Calculated properties

DFT (r2SCAN) predicts that δ-AuSn (P63/mmc, No. 194) (remark: doubtful: the k-mesh, or the interpolation on it, may be too coarse) has a d_min(Au–first shell) of 2.791 Å.